crystal; symmetry; functional; remark; K/μ; P-wave velocity V_P [km s⁻¹]; shear wave velocity [km s⁻¹]; Debye sound velocity v_D [km s⁻¹]; T_D [K]; lower limit of lattice thermal conductivity [W/mK]
Ba4GaIr2O10; Cmc21; r2SCAN meta-GGA; -; 2.45; 4.58; 2.36; 2.64; 320; 0.86
Co2ZnB; C2/m; r2SCAN meta-GGA; metallic, and in good metals electrons carry most of the heat; 1.99; 6.25; 3.43; 3.82; 530; 1.6
BaYMn2O6; C2/m; r²SCAN+U; metallic, and in good metals electrons carry most of the heat; 2.09; 6.64; 3.59; 4.01; 527; 1.5
CaSF; Cmce; r2SCAN meta-GGA; -; 1.93; 6.37; 3.53; 3.93; 453; 1.1
C16H30N4O2S2; P-1; r²SCAN+rVV10; -; 2.35; 3.95; 2.06; 2.31; 337; 1.1
LiPbPO4; Pna21; r2SCAN meta-GGA; -; 1.64; 4.04; 2.35; 2.60; 328; 0.87
Ni3Pt2B2; C2/m; r2SCAN meta-GGA; metallic, and in good metals electrons carry most of the heat; 3.49; 5.10; 2.32; 2.62; 357; 1.1
AgIn5Se8; P-42m; r²SCAN+rVV10; -; 2.22; 3.14; 1.66; 1.86; 182; 0.39